Q: What does r2SCAN+rVV10 give for BaZrTe3 [Pnma]?
A: The shear modulus is 21 GPa and the Young's modulus is 54 GPa.

Q: What does r2SCAN+D4 give for 1T'-TaTe2?
A: The shear modulus is 24 GPa and the Young's modulus is 59 GPa.

Q: What does DFT (r2SCAN) give for NH4AlGeO4 [Pna2_1]?
A: The shear modulus is 22 GPa and the Young's modulus is 58 GPa.

Q: What does DFT (r2SCAN) give for CaCuAuSi2 [I-4m2]?
A: The shear modulus is 51.3 GPa, the Young's modulus is 132 GPa, the Poisson ratio is 0.29, the density is 6.79 g/cm³, the hydrostatic bulk modulus is 102 GPa and the universal anisotropy index is 0.35.

Task: estimate the r2SCAN+rVV10 result for HfNbSe4 [C2/m].
Answer: shear modulus 28.2 GPa, Young's modulus 68.3 GPa, Poisson ratio 0.21, density 6.92 g/cm³, hydrostatic bulk modulus 33.4 GPa and universal anisotropy index 2.9

Q: What does DFT (r2SCAN) give for Ba5In4Se3 [I4/mmm]?
A: The shear modulus is 20 GPa and the Young's modulus is 50 GPa.

Q: What does DFT (r2SCAN) give for Nb3Fe8Pt [P3m1]?
A: The shear modulus is 82.5 GPa, the Young's modulus is 213 GPa, the Poisson ratio is 0.29, the density is 9.50 g/cm³, the hydrostatic bulk modulus is 169 GPa and the universal anisotropy index is 0.15.

Q: What does DFT (r2SCAN) give for Hf2Ni3Au [P4mm]?
A: The shear modulus is 62.0 GPa, the Young's modulus is 166 GPa, the Poisson ratio is 0.34, the density is 13.4 g/cm³, the hydrostatic bulk modulus is 172 GPa and the universal anisotropy index is 0.76.

Q: What does DFT (r2SCAN) give for ZrAu5 [P-62m]?
A: The shear modulus is 34.7 GPa, the Young's modulus is 96.7 GPa, the Poisson ratio is 0.39, the density is 16.5 g/cm³, the hydrostatic bulk modulus is 150 GPa and the universal anisotropy index is 0.85.

Q: What does r2SCAN+rVV10 give for La4P3S [Cmmm]?
A: The shear modulus is 48.5 GPa, the Young's modulus is 121 GPa, the Poisson ratio is 0.25, the density is 5.22 g/cm³, the hydrostatic bulk modulus is 80.9 GPa and the universal anisotropy index is 0.87.

Q: What does DFT (r2SCAN) give for Ti2WAu [P4/mmm]?
A: The shear modulus is 54.5 GPa, the Young's modulus is 148 GPa, the Poisson ratio is 0.36, the density is 12.1 g/cm³, the hydrostatic bulk modulus is 176 GPa and the universal anisotropy index is 0.05.

Task: estimate the DFT (r2SCAN) result for YBe2B4O8(BO3) [Pna2_1].
Answer: shear modulus 60.8 GPa, Young's modulus 155 GPa, Poisson ratio 0.28, density 3.03 g/cm³, hydrostatic bulk modulus 114 GPa and universal anisotropy index 0.30

Q: What does DFT (r2SCAN) give for Ca2Pt4AgGa3 [P-4m2]?
A: The shear modulus is 29.5 GPa, the Young's modulus is 81.5 GPa, the Poisson ratio is 0.38, the density is 10.4 g/cm³, the hydrostatic bulk modulus is 115 GPa and the universal anisotropy index is 0.49.

Q: What does DFT (r2SCAN) give for Li6Os8Ir7 [P-3m1]?
A: The shear modulus is 97 GPa and the Young's modulus is 252 GPa.

Q: What does r2SCAN+rVV10 give for C15H30O4 [P1]?
A: The shear modulus is 6.1 GPa, the Young's modulus is 16.2 GPa, the Poisson ratio is 0.32, the density is 1.28 g/cm³, the hydrostatic bulk modulus is 14.7 GPa and the universal anisotropy index is 4.4.

Q: What does r2SCAN+U give for Na2Li3FeO4 [Pnnm]?
A: The shear modulus is 47.1 GPa, the Young's modulus is 117 GPa, the Poisson ratio is 0.24, the density is 2.90 g/cm³, the hydrostatic bulk modulus is 74.5 GPa and the universal anisotropy index is 0.18.

Task: estimate the DFT (r2SCAN) result for Fe3Ni12Ga [P4/mmm].
Answer: shear modulus 104 GPa, Young's modulus 267 GPa, Poisson ratio 0.29, density 8.96 g/cm³, hydrostatic bulk modulus 208 GPa and universal anisotropy index 0.85

Task: estimate the DFT (r2SCAN) result for HfCo4Rh [F-43m].
Answer: shear modulus 77.4 GPa, Young's modulus 207 GPa, Poisson ratio 0.33, density 11.2 g/cm³, hydrostatic bulk modulus 208 GPa and universal anisotropy index 0.01

Q: What does r2SCAN+rVV10 give for orthorhombic Ba2SiO4 [Pnma]?
A: The shear modulus is 42 GPa and the Young's modulus is 108 GPa.

Task: estimate the r2SCAN+rVV10 result for PbO2 [P2_1/m].
Answer: shear modulus 14.6 GPa, Young's modulus 37.1 GPa, Poisson ratio 0.27, density 7.85 g/cm³, hydrostatic bulk modulus 18.2 GPa and universal anisotropy index 5.1
When PbO2 (rutile type, P42/mnm) is measured, the bulk modulus is 175 GPa. When PbO2 (β, P42/mnm) is measured, the density is 9.375 g/cm³ (single crystal).

Task: estimate the r2SCAN+rVV10 result for AgSb4Se7 [P-3m1].
Answer: shear modulus 18.0 GPa, Young's modulus 46.8 GPa, Poisson ratio 0.30, density 6.15 g/cm³, hydrostatic bulk modulus 35.9 GPa and universal anisotropy index 0.89

Q: What does DFT (r2SCAN) give for Zr2V3Co [R-3m]?
A: The shear modulus is 56.5 GPa, the Young's modulus is 152 GPa, the Poisson ratio is 0.35, the density is 6.91 g/cm³, the hydrostatic bulk modulus is 164 GPa and the universal anisotropy index is 0.29.

Q: What does r2SCAN+U give for Ba7PbW16O48 [C2/m]?
A: The shear modulus is 33 GPa and the Young's modulus is 88 GPa.

Task: estimate the r2SCAN+rVV10 result for BaAlO(BO3) [P-6].
Answer: shear modulus 44 GPa and Young's modulus 119 GPa